Computed values

formula, symmetry, theory, remark, result
IrAl5Cu, P-6m2, GGA-PBE, "doubtful: the k-mesh, or the interpolation on it, may be too coarse", volume of the unit cell 213.8 Å³; number of formula units Z 2; volume per atom 15.27 Å³
ZrS2 (zirconium(IV) sulfide), P6_3/mmc, r2SCAN+D3(BJ), -, cell volume V (6 atoms) 135.6 Å³
Ag3MgAlSiO6, P-6c2, r²SCAN, -, unit cell volume (Z = 2) 266.2 Å³
VTe2 (vanadium ditelluride), P6_3mc, r2SCAN+rVV10, doubtful, volume of the unit cell 158.3 Å³; number of atoms in the cell 6
Y5Bi2Sb2, Cmce, r2SCAN+rVV10, -, unit cell volume 1038 Å³; number of formula units Z 4
HfSn2O6, P4_2/mnm, HSE, -, conventional cell volume (Z = 2) 220.1 Å³
YScTi2O6, P-3m1, GGA-PBE, -, unit cell volume 122.9 Å³; number of atoms in the cell 10
GeO2 (germania), R32, PET-OMat-S (machine-learned potential), -, "unit-cell volume (hexagonal axes, 27 atoms) 523.0 Å³"
Nb2Pd7, C2/m, r²SCAN, -, conventional cell volume (18 atoms) 283.4 Å³
Li4Si3(BF4)4F12, R3, r²SCAN, -, "volume of the unit cell (hexagonal axes, Z = 3) 1732 Å³; volume per atom 14.80 Å³"
ordered In0.25Ga0.75P0.5As0.5, Fmm2, GFN1-xTB (tight binding), -, unit-cell volume 754.7 Å³; number of atoms in the cell 32
CdGe2SeTe2, P3m1, rVV10, -, conventional cell volume 166.8 Å³; number of atoms in the cell 6
cubic KTO, -, DFT-LDA, -, conventional cell volume 61.86 Å³; number of formula units Z 1
Fe4InGaN2, P-6m2, GGA-PBEsol, -, volume of the unit cell 87.80 Å³; number of formula units Z 1; volume per atom 10.97 Å³
In3GaSbPAs2, Cm, r²SCAN, -, conventional cell volume 445.8 Å³; number of formula units Z 2
Cu2ZnSnSe2S2, Cmm2, GGA-PBEsol, -, conventional cell volume 335.5 Å³; number of formula units Z 2
NiCu5Ga2, P4/mmm, r²SCAN, -, volume of the conventional unit cell (Z = 1) 95.52 Å³
LiCdAlTe3, Cm, HSE, -, unit cell volume 379.2 Å³; number of formula units Z 2
Al5BN5P, Cm, GGA-PBEsol, -, unit-cell volume (Z = 2) 262.5 Å³
Cd6InSb, I4/mmm, GGA-PBEsol, -, unit cell volume 369.1 Å³; number of formula units Z 2
Li2BaAu3, Cmcm, GGA-PBEsol, -, unit cell volume (Z = 4) 514.8 Å³
SrMn3HfN5, Pmmn, r²SCAN, -, volume of the conventional unit cell 1029 Å³; number of formula units Z 8; volume per atom 12.86 Å³
BaMoWO6, P-31c, SevenNet-l3i5 (machine-learned potential), -, unit cell volume (Z = 2) 292.2 Å³
Ti5V2B6C3, Cmmm, r²SCAN, -, unit-cell volume (32 atoms) 298.6 Å³
InGa2As3, P3m1, PET-OMat-S (machine-learned potential), -, conventional cell volume 154.7 Å³; number of formula units Z 1
Pb6S3SeTe2, C2/m, GGA-PBEsol, -, unit cell volume 685.4 Å³; number of formula units Z 2; volume per atom 28.56 Å³
ScWN3, C2/m, MACE-MPA-0 (machine-learned potential), doubtful: it relaxed to a cell whose proportions differ from the given one's by over 8%, conventional cell volume (20 atoms) 265.7 Å³
Hf2MoWFe8, P3m1, GGA-PBEsol, doubtful, conventional cell volume 149.3 Å³; number of atoms in the cell 12
NbV, Pm-3m, PET-OMAD-S (machine-learned potential), -, volume of the unit cell (2 atoms) 30.56 Å³; volume per atom 15.28 Å³
Ca7ScF16, Fm-3m, PBE0, -, conventional cell volume (96 atoms) 1289 Å³
La3MgC, Pm-3m, r²SCAN, -, unit cell volume 149.1 Å³; number of formula units Z 1
Ti3V3C4, P3m1, r²SCAN, doubtful, cell volume V 113.7 Å³; number of formula units Z 1